DFT results

With r2SCAN, we obtain for a Be(B)-Hᵢ pair in cubic boron monoarsenide a transition level above valence band (0/-2) of 1.21 eV.

Calculations on Nd on Mo's site in MoTe2 (P-6m2) (site 1a at 0 0 0) with r2SCAN+rVV10 with HSE06 band edges (remark: further charges may be stable; 4f levels left out) yield a transition level above valence band (+1/0) of 0.16 eV, a transition level below conduction band (+1/0) of 1.12 eV, a transition level above valence band (0/-1) of 0.46 eV and a transition level below conduction band (0/-1) of 0.82 eV.